DFT results

Task: estimate the r2SCAN+U result for tetragonal manganese palladium fluoride Mn$_3$Pd$_2$F$_{10}$ (space group P-42$_1$m, No. 113).
Answer: cell volume V 405.0 Å³, number of formula units Z 2 and volume per atom 13.50 Å³

Q: What does r2SCAN+rVV10 give for ilmenite-type PbCaO$_3$ (space group R-3, No. 148)?
A: The conventional cell volume (hexagonal axes, 30 atoms) is 429.0 Å³.

Q: What does PW91 give for perovskite-type NbRbO$_3$ (space group Amm2, No. 38)?
A: The volume of the unit cell is 143.5 Å³, the number of formula units Z is 2 and the volume per atom is 14.35 Å³.

Q: What does DFT-r2SCAN give for orthorhombic Al$_{15}$Ni$_8$SiO$_{32}$ (space group Cmm2, No. 35)?
A: The unit cell volume is 1036 Å³ and the number of formula units Z is 2.